Simulation summary

crystal  symmetry  theory  remark  result
Ge₃SiTaW  No. 5  PBEsol  -  cell volume V 181.4 Å³; number of atoms in the cell 12; volume per atom 15.12 Å³
Al₉Ca₂Ir₃  No. 15  r²SCAN  -  cell volume V 944.2 Å³; number of atoms in the cell 56
Ag₃Ga₂InS₆  No. 12  PBEsol  doubtful: it relaxed to a cell whose proportions differ from the given one's by over 8%  cell volume V (Z = 2) 506.9 Å³; volume per atom 21.12 Å³
AuPt  No. 187  LDA  -  cell volume V 31.60 Å³; number of atoms in the cell 2
rock-salt LiCl  Fm-3m  MACE-MPA-0 (machine-learned potential)  -  cell volume V 139.3 Å³; number of formula units Z 4
Ge₂NiTi  No. 31  PBEsol  -  cell volume V (Z = 2) 114.5 Å³
YPt4In  F-43m  r²SCAN  -  cell volume V (Z = 4) 437.0 Å³
L21 Au₂HfIn  -  r²SCAN  -  cell volume V 305.6 Å³; number of formula units Z 4